Calculated properties

Crystal  Space group  Method  Pressure coefficient of the mean refractive index [10⁻³ per GPa]  max. stress optical coefficient (SOC) [per TPa]  Highest AO figure of merit for longitudinal acoustic waves [10⁻¹⁵ s³/kg]  max. Brillouin FOM (n⁷p²/ρv) [10⁻⁹ m² s/kg]
α-Zn2V2O7  #15  DFT-r2SCAN  17.30  12.54  25.26  698.4